Compound & Space group & System & measured & Theory & Result \\
\hline
alpha-aluminium trifluoride & - & - & band gap 11.0 eV (approximate value) & r2SCAN meta-GGA & calculated band gap E$_{g}$ 9.1 eV \\
orthorhombic LiHgBi & Cmcm, #63 & - & - & rev-vdW-DF2 & formation enthalpy -0.2 eV atom⁻¹ \\
monoclinic CsNaYCl$_{5}$ & C2/c, #15 & - & - & r2SCAN+rVV10 & energy separation between the two highest valence bands 0.00 eV \\
Ti3RePt2 & P4/mmm & - & - & DFT-LDA & cell volume per atom 15 Å³/atom \\
Sr5As4 & Cmce & at 300 K & - & r2SCAN+rVV10 & frequency at 50% cumulative lattice thermal conductivity for 100 nm grains 50 cm^-1; frequency at 90% cumulative lattice thermal conductivity for 100 nm grains 125 cm^-1 \\
trigonal CsScSnF$_{6}$ & P3, #143 & - & - & r2SCAN meta-GGA & energy above the ground-state hull 68 meV per atom; cohesive energy (E$_{coh}$) 4.81 eV atom⁻¹; calculated density 3.81 g/cm³; heat of formation with spin-orbit effects included -3.339 eV atom⁻¹ \\
GaP(110) (F$\bar{4}$3m)/SrBi$_{2}$O$_{4}$(100) (C2/m) interface & - & - & - & r2SCAN+rVV10 & work of separation 0.371 J m-2; shortest interatomic distance across the interface 1.89 angstrom; interfacial dipole shift 1.38 eV \\
orthorhombic Sr$_{6}$Mg$_{3}$Zn$_{2}$Cu & Cmmm, #65 & - & - & DFT (PBEsol) & electronic DOS in a window of about ±0.4 eV centered on the Fermi energy 0.787 states/eV per atom; highest Gamma-point phonon wavenumber of the calculated cell 167.9 cm^-1; formation energy referenced to the P4/mmm phases of Sr$_{2}$MgZn and Sr$_{2}$MgCu 2.582 meV per atom \\
C14 Laves phase TaFe$_{2}$ & - & - & - & r2SCAN meta-GGA & 5d orbital population per Ta atom (occupied states) 4.1; occupied Ta 5d band center relative to the Fermi level -2.54 eV; 3d orbital population per Fe atom (occupied states) 6.7; occupied Fe 3d band center relative to the Fermi level -2.74 eV \\
orthorhombic Cr$_{6}$Rh$_{5}$Pt & Immm, #71 & - & - & r2SCAN meta-GGA & cell volume per atom 14 Å³/atom \\
CsMnICl6 & C2 & - & - & r2SCAN+U+rVV10 & shortest Mn–Cl distance 2.27 angstrom; shortest I–Cl distance 2.52 angstrom; shortest Cs–Cl distance 3.37 angstrom \\
Au2ZrAl & Pmmn & - & - & r2SCAN meta-GGA & formation enthalpy -0.6 eV atom⁻¹ \\